Formula & Space group & Method & Remark & Result \\
\hline
CdMnS$_2$ & Pmm2 & r2SCAN & not the ground state & lowest zone-center optical phonon frequency (negative if imaginary) 38.50 cm⁻¹ \\
YNi$_2$In$_4$ & I4/mmm & PBEsol & - & lowest zone-center optical phonon frequency (negative if imaginary) 24.98 cm⁻¹; phonon-limited resistivity along the c axis at 300 K 67.66 uOhm cm; λ 0.596; electronic MFP λ$_e$ (T = 300 K) 3.167 nm \\
HfZrNbN$_3$ & P6$_3$mc & PBEsol & - & lowest zone-center optical phonon frequency (negative if imaginary) 64.41 cm⁻¹; e-ph resistivity at 300 K (I ∥ ab) 42.04 uOhm cm; phonon-limited resistivity along the c axis at 300 K 33.67 uOhm cm; λ 0.334; electronic MFP λ$_e$ (T = 300 K) 8.575 nm \\
La$_2$YScO$_6$ & P1 & PBEsol & - & lowest zone-center optical phonon frequency (negative if imaginary) 80.37 cm⁻¹; average electronic part of the relative permittivity 4.400; directionally averaged long-wavelength refractive index 2.098 \\